First-principles data

K3Au3Sb2 (R-3m, #166); r2SCAN+rVV10; density 6.71 g/cm³; cohesive energy 2.98 eV/atom
Sr2H2IBr (P4mm, #99); r2SCAN+rVV10; density 4.50 g/cm³; energy above competing phases 6 meV/atom; cohesive energy 3.42 eV/atom
HfZrN2 (P4/mmm, #123); DFT-r2SCAN; density 10.46 g/cm³; energy above competing phases 64 meV/atom; cohesive energy 7.31 eV/atom; states at Fermi level 0.31 per eV per atom
BaCeO3 (R-3c), no spin; DFT-r2SCAN; density 5.82 g/cm³; cohesive energy 6.26 eV/atom [experiment: BaCeO3 (tetragonal perovskite): density 6.363 g/cm³ (theoretical density)]
CrAs2O7 (C2/c, #15); r2SCAN+U; density 5.62 g/cm³; states at Fermi level 0.09 per eV per atom
FeCrO3 (R-3, #148); r2SCAN+rVV10; density 5.30 g/cm³; energy above competing phases 11 meV/atom; cohesive energy 5.54 eV/atom [experiment: FeCrO3 (R-3c): density 5 g/cm³]
AuGaCl4 (P-42c, #112); DFT-r2SCAN; density 3.92 g/cm³; energy above competing phases 89 meV/atom; cohesive energy 2.80 eV/atom
MnTcF6 (Fm-3m, #225); r2SCAN+U; density 3.38 g/cm³